DFT results

1. FeNi7 (Fm-3m): r2SCAN log moment slope with log volume 0.53, hydrostatic bulk modulus 215 GPa
2. BiInTi4 (Cmmm): r2SCAN log moment slope with log volume 4.08, hydrostatic bulk modulus 99.0 GPa
3. GaTi2Te4 (C2/m): r2SCAN+rVV10 log moment slope with log volume -1.14, hydrostatic bulk modulus 30.6 GPa
4. PdTi2Zn5 (I4/mmm): r2SCAN log moment slope with log volume 0.81, hydrostatic bulk modulus 122 GPa
5. Cr2CuRh3 (P4/mmm): r2SCAN log moment slope with log volume 1.25, hydrostatic bulk modulus 195 GPa
6. Th3Co3Sb4 (I-43d): r2SCAN log moment slope with log volume 3.16, hydrostatic bulk modulus 95.2 GPa
7. Ce2O7Zr2 (Fd-3m): r2SCAN+U log moment slope with log volume 0.07, hydrostatic bulk modulus 170 GPa
8. Co8Pt3 (C2/m): r2SCAN log moment slope with log volume 0.45, hydrostatic bulk modulus 217 GPa
9. Pd4Pt5Rh (P4/mmm): r2SCAN log moment slope with log volume 6.29, hydrostatic bulk modulus 224 GPa
10. Ni4PdPt3 (P4mm): r2SCAN log moment slope with log volume 0.77, hydrostatic bulk modulus 223 GPa
11. CoGe2Ti6 (P-62m): r2SCAN log moment slope with log volume 6.19, hydrostatic bulk modulus 138 GPa
12. BaS16V10 (P-1): r2SCAN log moment slope with log volume 0.48, hydrostatic bulk modulus 61.6 GPa
13. B2Co3Lu (P6/mmm): r2SCAN log moment slope with log volume 3.19, hydrostatic bulk modulus 220 GPa
14. Ba3FeO9Sn2 (P-3m1): r2SCAN+U log moment slope with log volume 0.37, hydrostatic bulk modulus 149 GPa
15. GdCu2Ge2 (I4/mmm): r2SCAN log moment slope with log volume 0.02, hydrostatic bulk modulus 109 GPa
16. Cu3Ni5 (R-3m): r2SCAN log moment slope with log volume 1.34, hydrostatic bulk modulus 199 GPa
17. AlRu4Ta3 (P4/mmm): r2SCAN log moment slope with log volume 1.77, hydrostatic bulk modulus 252 GPa
18. La4Sb2Si (I-42d): r2SCAN+rVV10 log moment slope with log volume 17.8, hydrostatic bulk modulus 50.5 GPa
19. GdTe2 (P4/nmm): r2SCAN+rVV10 log moment slope with log volume 0.02, hydrostatic bulk modulus 63.5 GPa
20. AlFe5Zn2 (I4/mmm): r2SCAN log moment slope with log volume 0.51, hydrostatic bulk modulus 153 GPa
21. NbS4Se2Ta2 (Cm): r2SCAN+rVV10 log moment slope with log volume 0.74, hydrostatic bulk modulus 35.8 GPa
22. Eu2Ga3Ir (P63/mmc): r2SCAN log moment slope with log volume 0.06, hydrostatic bulk modulus 77.1 GPa
23. AlSc2Zn3 (P63/mmc): r2SCAN log moment slope with log volume 1.74, hydrostatic bulk modulus 92.3 GPa
24. V3Te4 (C2/m): r2SCAN log moment slope with log volume 0.18, hydrostatic bulk modulus 56.1 GPa
25. Pt2TiV (P4/mmm): r2SCAN log moment slope with log volume 3.38, hydrostatic bulk modulus 205 GPa
26. La2Si3 (Cmcm): r2SCAN log moment slope with log volume -5.71, hydrostatic bulk modulus 79.1 GPa
27. PbNi(SeO3)2 (Cmc21): r2SCAN+U log moment slope with log volume -0.01, hydrostatic bulk modulus 64.0 GPa
28. FeGa2Mn (Pmmm): r2SCAN log moment slope with log volume 0.72, hydrostatic bulk modulus 120 GPa
29. MnSb3 (Im-3): r2SCAN+rVV10 log moment slope with log volume 0.97, hydrostatic bulk modulus 39.7 GPa
30. CoCrFe2P2 (Pmc21): r2SCAN log moment slope with log volume 2.30, hydrostatic bulk modulus 148 GPa
31. GaGe5HfMn6 (P6mm): r2SCAN log moment slope with log volume 1.02, hydrostatic bulk modulus 143 GPa
32. Sc5TaCo6 (Immm): r2SCAN log moment slope with log volume 1.78, hydrostatic bulk modulus 120 GPa